monoclinic InGa3P2As2 (Cm), (010) face, 4.0 Å thick layer by HSE06@PBE -> calculated band gap 2.39 eV
trigonal Ta2NbV2N5 (P3m1) by AM05 -> calculated band gap 0.00 eV